First-principles data

r2SCAN predicts that Ni3IrSb8 (P2/m, #10) has a C_abs/V of a small sphere in water (400–700 nm) of 9.7 μm²/μm³ and a C_abs/V of a small sphere in water (700–1350 nm) of 4.1 μm²/μm³.
r2SCAN predicts that Sr2Pt4CuP3 (P-4m2) has a C_abs/V of a small sphere in water (400–700 nm) of 20 μm²/μm³ and a C_abs/V of a small sphere in water (700–1350 nm) of 8.6 μm²/μm³.
r2SCAN predicts that Sr2MgGa3Sn4 (P-4m2, #115) has a C_abs/V of a small sphere in water (400–700 nm) of 11 μm²/μm³ and a C_abs/V of a small sphere in water (700–1350 nm) of 4.7 μm²/μm³.
r2SCAN predicts that MgAg8Al2 (C2/m, #12) has a C_abs/V of a small sphere in water (400–700 nm) of 21 μm²/μm³ and a C_abs/V of a small sphere in water (700–1350 nm) of 2.0 μm²/μm³.
r2SCAN gives Ba4AgTi3O12 (Im-3m) a C_abs/V of a small sphere in water (400–700 nm) of 6.1 μm²/μm³ and a C_abs/V of a small sphere in water (700–1350 nm) of 20 μm²/μm³.
r2SCAN gives MnRhIrGa (F-43m, #216) a C_abs/V of a small sphere in water (400–700 nm) of 12 μm²/μm³ and a C_abs/V of a small sphere in water (700–1350 nm) of 5.6 μm²/μm³.
r²SCAN+rVV10 predicts that CaIn2Sb (P4/mmm, #123) has a C_abs/V of a small sphere in water (400–700 nm) of 15 μm²/μm³ and a C_abs/V of a small sphere in water (700–1350 nm) of 2.8 μm²/μm³.
r2SCAN predicts that TiPd9In2 (P4/mmm, #123) has a C_abs/V of a small sphere in water (400–700 nm) of 12 μm²/μm³ and a C_abs/V of a small sphere in water (700–1350 nm) of 3.2 μm²/μm³.
r2SCAN gives Sr4Zn3In (Pmm2) a C_abs/V of a small sphere in water (400–700 nm) of 40 μm²/μm³ and a C_abs/V of a small sphere in water (700–1350 nm) of 6.9 μm²/μm³.
r2SCAN predicts that Zr2NbSn (P4/mmm, #123) has a C_abs/V of a small sphere in water (400–700 nm) of 11 μm²/μm³ and a C_abs/V of a small sphere in water (700–1350 nm) of 4.7 μm²/μm³.
r2SCAN gives LaYRh (P21/c) a C_abs/V of a small sphere in water (400–700 nm) of 20 μm²/μm³ and a C_abs/V of a small sphere in water (700–1350 nm) of 6.0 μm²/μm³.
r2SCAN predicts that BaRh2IrGa4 (R-3m, #166) has a C_abs/V of a small sphere in water (400–700 nm) of 19 μm²/μm³ and a C_abs/V of a small sphere in water (700–1350 nm) of 7.1 μm²/μm³.
r²SCAN+rVV10 predicts that InMo3Se3 (P63/m, #176) has a C_abs/V of a small sphere in water (400–700 nm) of 6.4 μm²/μm³ and a C_abs/V of a small sphere in water (700–1350 nm) of 0.88 μm²/μm³.
r2SCAN predicts that Co6AlGe (P4/mmm, #123) has a C_abs/V of a small sphere in water (400–700 nm) of 18 μm²/μm³ and a C_abs/V of a small sphere in water (700–1350 nm) of 5.2 μm²/μm³.
r2SCAN predicts that AgAuSn4 (I-4m2) has a C_abs/V of a small sphere in water (400–700 nm) of 6.4 μm²/μm³ and a C_abs/V of a small sphere in water (700–1350 nm) of 1.4 μm²/μm³.
r2SCAN predicts that MgCoGa (Imma, #74) has a C_abs/V of a small sphere in water (400–700 nm) of 16 μm²/μm³ and a C_abs/V of a small sphere in water (700–1350 nm) of 4.6 μm²/μm³.
r2SCAN predicts that V2Ga5 (P4/mbm, #127) has a C_abs/V of a small sphere in water (400–700 nm) of 10 μm²/μm³ and a C_abs/V of a small sphere in water (700–1350 nm) of 2.6 μm²/μm³.
r2SCAN predicts that TaNiSi (P21/m, #11) has a C_abs/V of a small sphere in water (400–700 nm) of 11 μm²/μm³ and a C_abs/V of a small sphere in water (700–1350 nm) of 4.6 μm²/μm³.
r2SCAN gives BaCu2Si3 (Cmcm) a C_abs/V of a small sphere in water (400–700 nm) of 15 μm²/μm³ and a C_abs/V of a small sphere in water (700–1350 nm) of 5.6 μm²/μm³.
r2SCAN gives AcScPd2Ga2 (P-3m1) a C_abs/V of a small sphere in water (400–700 nm) of 22 μm²/μm³ and a C_abs/V of a small sphere in water (700–1350 nm) of 6.0 μm²/μm³.
r2SCAN gives ThRhH6 (R-3m, #166) a C_abs/V of a small sphere in water (400–700 nm) of 9.4 μm²/μm³ and a C_abs/V of a small sphere in water (700–1350 nm) of 19 μm²/μm³.
r2SCAN gives BaRhInGe (P4/nmm) a C_abs/V of a small sphere in water (400–700 nm) of 24 μm²/μm³ and a C_abs/V of a small sphere in water (700–1350 nm) of 6.0 μm²/μm³.
r²SCAN+rVV10 gives Sn2TeS (R-3m, #166) a C_abs/V of a small sphere in water (400–700 nm) of 8.3 μm²/μm³ and a C_abs/V of a small sphere in water (700–1350 nm) of 1.8 μm²/μm³.
r2SCAN gives Ta2Ru5Ge (Pbam, #55) a C_abs/V of a small sphere in water (400–700 nm) of 6.2 μm²/μm³ and a C_abs/V of a small sphere in water (700–1350 nm) of 3.8 μm²/μm³.
r2SCAN gives Sc3Ir4Zn (P4/mmm, #123) a C_abs/V of a small sphere in water (400–700 nm) of 19 μm²/μm³ and a C_abs/V of a small sphere in water (700–1350 nm) of 4.7 μm²/μm³.
r2SCAN gives V3GeN (Cmcm, #63) a C_abs/V of a small sphere in water (400–700 nm) of 16 μm²/μm³ and a C_abs/V of a small sphere in water (700–1350 nm) of 4.1 μm²/μm³.
r2SCAN gives Pt2Sb (Aea2, #41) a C_abs/V of a small sphere in water (400–700 nm) of 13 μm²/μm³ and a C_abs/V of a small sphere in water (700–1350 nm) of 4.3 μm²/μm³.
r2SCAN predicts that Sc4Zn (I4/mmm, #139) has a C_abs/V of a small sphere in water (400–700 nm) of 21 μm²/μm³ and a C_abs/V of a small sphere in water (700–1350 nm) of 8.2 μm²/μm³.
r2SCAN gives Pd4CuGaAs (P4/mmm, #123) a C_abs/V of a small sphere in water (400–700 nm) of 19 μm²/μm³ and a C_abs/V of a small sphere in water (700–1350 nm) of 5.5 μm²/μm³.
r2SCAN gives Ca2AgAtO6 (R3) a C_abs/V of a small sphere in water (400–700 nm) of 15 μm²/μm³ and a C_abs/V of a small sphere in water (700–1350 nm) of 12 μm²/μm³.
r²SCAN+U gives TiO (titanium monoxide) (P-6m2, #187) a C_abs/V of a small sphere in water (400–700 nm) of 9.9 μm²/μm³ and a C_abs/V of a small sphere in water (700–1350 nm) of 1.9 μm²/μm³.
r2SCAN predicts that Sc2Ni4Pd2B (P4/mmm) has a C_abs/V of a small sphere in water (400–700 nm) of 14 μm²/μm³ and a C_abs/V of a small sphere in water (700–1350 nm) of 2.9 μm²/μm³.